Computed values

At the r²SCAN level, Ca2O6SbSc [C2/m] shows a static dielectric constant of 23.4.
At the r²SCAN level, Ba3GaAlSi2 [Imm2] shows a states at the Fermi level of 0.36 per eV per atom.